Calculated properties

RbAgS₂O₈ (C2/m) by HSE06 → computed least direct gap 1.71 eV, computed band gap with spin-orbit coupling 1.72 eV
Mn₂MgS₄ (P2/m) by r2SCAN → electron mass (along b) 0.87 m_e, electron mass (along [10−1]) 4.1 m_e
GaCuF₆ (R3̄) by r2SCAN → elastic constant (C11) 101 GPa, elastic constant (C12) -6.9 GPa, elastic constant (C13) 46.3 GPa, elastic constant (C33) 148 GPa, elastic constant (C44) 74.9 GPa, elastic constant (C14) -31.5 GPa
Al₅W₂Ti (P4/mmm), +1% uniaxial strain parallel to [110] by MACE-MPA-0 (machine-learned potential) → volume 15 Å³/atom
In4N3Sb (Pm) by GFN1-xTB (tight binding) (remark: doubtful: it relaxed to a cell whose proportions differ from the given one's by over 8%) → lowest optical phonon at the zone centre (negative if imaginary) 22.02 cm⁻¹
SmCoGe2 (Cmcm), (131) surface by r2SCAN (remark: on (131), nearest to Co) → energy of CH4's fragments side by side in r2SCAN -0.05 eV
wolframite-type scandium orthotantalate (P2/c) by WC → computed widest gap near the Fermi level 4.058 eV, computed gap between filled and empty levels 4.058 eV
Ga₂NiTa₆ (P6̄2m) by r2SCAN → interband ε2 (0.5 eV) 55, interband ε2 (0.75 eV) 30, interband ε2 (1 eV) 40, interband ε2 (1.25 eV) 36, interband ε2 (1.5 eV) 31, interband ε2 (2 eV) 23